Simulation summary

PBEsol gives Si (at 2 gigapascals) a mean Gruneisen parameter ⟨γ⟩ (300 K) of 0.297, a constant-pressure heat capacity at room temperature of 19.79 J/(mol K) and an absolute entropy at 298.15 K of 19.50 J/(mol K). In the lab, Si (Fd-3m) at ambient pressure shows a Grüneisen parameter of 0.44 (298 K, heat capacity taken from Debye model, expansion and bulk modulus) and a standard entropy of 18.7 J/(mol K) (298.2 K, heat capacity integration). In the lab, Si (fcc, Fd-3m) at ambient pressure shows a heat capacity of 19.7 J/(mol K) (293 K).